DFT results

1. GeSi3 in Cm: DFT (PBEsol) unit cell volume 330.1 Å³, number of formula units Z 4
2. Al6Ni5 in Immm: DFT (r2SCAN) unit cell volume (22 atoms) 275.2 Å³
3. Au2MgSiSe4 in I-42m: DFT (PBEsol) unit cell volume 392.3 Å³, number of atoms in the cell 16
4. KSeO4 in P-1: optB88-vdW (remark: doubtful: it relaxed to a cell whose proportions differ from the given one's by over 8%) unit cell volume 193.3 Å³, number of formula units Z 2
5. Nb7Ta in I4/mmm: DFT (r2SCAN) unit cell volume 288.3 Å³, number of formula units Z 2
6. Al2LuScO6 in P-3m1: DFT (PBE) unit cell volume 109.2 Å³, number of atoms in the cell 10, volume per atom 10.92 Å³
7. TlScS2 in P63/mmc: DFT-LDA unit cell volume 172.0 Å³, number of formula units Z 2
8. Ir3S2 in R32: DFT (PBEsol) unit cell volume (hexagonal axes, 15 atoms) 236.2 Å³
9. TiMoS4 in P2/m: DFT-LDA unit cell volume 104.1 Å³, number of formula units Z 1
10. Mo2Ti2C3 in C2/m: DFT (r2SCAN) unit cell volume 158.4 Å³, number of atoms in the cell 14
11. YPt2GaGe in P4/nmm: DFT (r2SCAN) unit cell volume (Z = 2) 183.5 Å³
12. BaTiS3 in Pm-3m: DFT (PBEsol) unit cell volume (5 atoms) 107.6 Å³